r2SCAN+rVV10 run on amorphous Al53La47 oxide (remark: a learned potential made the glass) finished: ⟨Z*⟩ of Al = 2.65 e, ⟨Z*⟩ of La = 3.96 e, ⟨Z*⟩ of O = -2.18 e
r²SCAN run on Pd3(AsO4)2 (P-1), (011) surface plane, Pd termination above 2 O finished: empty surface state depth below EC = 0.63 eV, half the trace of the surface stress tensor (tensile positive) = 0.0 N/m
r²SCAN run on Ni6IrPd (P4/mmm) finished: L* value = 87, CIELAB a* (+ red, − green) = -1, b* value = 2, C* = 2
SOGGA run on TlPtBiO6 (P312), +1.6% equibiaxial strain in (10-10), other strain components zero finished: near-Fermi-level density of states (DOS, window half-width ≈ 0.2 eV) = 0.212 states/eV per atom, elastic strain energy = 4.753 meV per atom, average of the two in-plane principal stresses (tension taken as positive) = 3.896 GPa
r2SCAN + SOC run on SrBeF4 (strontium fluoroberyllate) (P21/c), holes (remark: The holes are so heavy that they may hop rather than move in bands, which the calculation assumes) finished: absolute Seebeck coefficient S(T = 900 K) at doping level N = 1e+18 cm⁻³ = 894 μV/K, absolute Seebeck coefficient S(T = 900 K) at doping level N = 1e+19 cm⁻³ = 696 μV/K, absolute Seebeck coefficient S(T = 900 K) at doping level N = 1e+20 cm⁻³ = 498 μV/K, absolute Seebeck coefficient S(T = 900 K) at doping level N = 1e+21 cm⁻³ = 299 μV/K
r²SCAN run on CsIn3O5 (Pnma) finished: square root of the per-axis mean-square displacement (MSD) of Cs at 0 K = 0.045 Å, square root of the per-axis mean-square displacement (MSD) of In at 0 K = 0.035 Å, square root of the per-axis mean-square displacement (MSD) of O at 0 K = 0.058 Å
r2SCAN+rVV10 run on P2TeO7 (P-1) finished: heat of formation = -1.94 eV/atom; vs lab value: P2TeO7 (phase not stated): formation enthalpy -1925.9 kJ/mol (298 K)
HSE06 run on Al4As3Sb (P3m1), cell parameters taken from Ga4As3Sb finished: theoretical direct band gap = 1.337 eV
r²SCAN run on AgPtAuO2 (P2/m) finished: mean atomic volume = 13.7 Å³/atom
HSE06 run on BiTiNbO6 (P1) finished: theoretical lowest direct bandgap = 3.77 eV, theoretical E_gap with SO coupling = 3.40 eV, theoretical minimum vertical band gap in the presence of SOC = 3.62 eV
r²SCAN run on HfRh4Zn3 (R-3m) finished: DOS at the Fermi level (SOC included) = 0.40 per eV per atom, cohesive energy with SOC = 4.62 eV/atom
r²SCAN run on TlInCr2O8 (P-3m1) finished: conduction-band effective mass = 5.60 m₀